- SnSi2 (P3m1, #156): MACE-MPA-0 (machine-learned potential) cell volume 301.7 Å³, number of formula units Z 4
- CsLa2I4Cl (I4/mcm): HSE06+D3 unit cell volume 1133 Å³, number of formula units Z 4
- body-centered cubic V: LAK cell volume (2 atoms) 29.10 Å³
- Nb5Pd4P4 (I4/m, #87): r2SCAN cell volume (26 atoms) 390.5 Å³
- scheelite LuNbO4: r2SCAN cell volume 285.1 Å³, number of formula units Z 4
- C17H15NS4 (P1, #1): r2SCAN+D3(BJ) volume of the conventional unit cell (Z = 1) 408.8 Å³
- SrGa2 (P6/mmm, #191): MACE-MPA-0 (machine-learned potential) unit cell volume (3 atoms) 78.27 Å³, volume per atom 26.09 Å³
- AuAsSn2O6 (Pmm2, #25): PBE conventional cell volume 136.7 Å³, number of atoms in the cell 10
- SeS2 (C2, #5): r2SCAN+D3(BJ) cell volume (Z = 2) 153.8 Å³
- MgScRhPd (F-43m, #216): PBEsol volume of the conventional unit cell (16 atoms) 253.2 Å³
- Mg3ZnSi4O12 (C2): SevenNet-0 (machine-learned potential) unit cell volume 575.3 Å³, number of atoms in the cell 40
- CaMnFe2O6 (Amm2, #38): r2SCAN+U cell volume 502.0 Å³, number of formula units Z 4